DFT results

NbOCl₃ in P4̄2₁m, No. 113 by r²SCAN (remark: signs depend on the cell's orientation) -> second-harmonic coefficient (d14) 0.26 pm/V
Y3NbO7 in C2221 by r²SCAN (remark: signs depend on the cell's orientation) -> second-harmonic coefficient (d14) -0.05 pm/V
Ba₂MgBi₂ in Cmc2₁, No. 36 by r²SCAN (remark: signs depend on the cell's orientation) -> second-harmonic coefficient (d33) -16.0 pm/V, second-harmonic coefficient (d32) -8.84 pm/V, second-harmonic coefficient (d31) -8.81 pm/V
tetragonal SiS2 in I-42d by r²SCAN (remark: signs depend on the cell's orientation) -> second-harmonic coefficient (d14) 11.2 pm/V
Ag₂MgSiTe₄ in I4̄2m, No. 121 by r²SCAN (remark: signs depend on the cell's orientation) -> second-harmonic coefficient (d14) -79.6 pm/V
boehmite (AlO(OH)) in Cmc2₁, No. 36 by r²SCAN (remark: signs depend on the cell's orientation) -> second-harmonic coefficient (d32) 0.89 pm/V, second-harmonic coefficient (d33) 0.53 pm/V, second-harmonic coefficient (d31) -0.10 pm/V
In₄SnS₈ in R3m, No. 160 by r²SCAN (remark: signs depend on the cell's orientation) -> second-harmonic coefficient (d33) -43.2 pm/V, second-harmonic coefficient (d22) -18.2 pm/V, second-harmonic coefficient (d31) 14.2 pm/V
ZnAl₂Se₃S in P1, No. 1 by r²SCAN (remark: signs depend on the cell's orientation) -> second-harmonic coefficient (d11) -0.23 pm/V, second-harmonic coefficient (d16) 0.21 pm/V, second-harmonic coefficient (d13) 0.17 pm/V, second-harmonic coefficient (d12) -0.12 pm/V
MgAl₂Te₃Se in P1, No. 1 by r²SCAN (remark: signs depend on the cell's orientation) -> second-harmonic coefficient (d11) -2.15 pm/V, second-harmonic coefficient (d16) 1.39 pm/V, second-harmonic coefficient (d12) -1.13 pm/V, second-harmonic coefficient (d33) -0.85 pm/V
W3MoSe4S4 in P-6m2 by r²SCAN (remark: signs depend on the cell's orientation) -> second-harmonic coefficient (d22) 17.1 pm/V
CdGa4As4Se in R3m by r²SCAN (remark: signs depend on the cell's orientation) -> second-harmonic coefficient (d33) 136 pm/V, second-harmonic coefficient (d22) -104 pm/V, second-harmonic coefficient (d31) -73.9 pm/V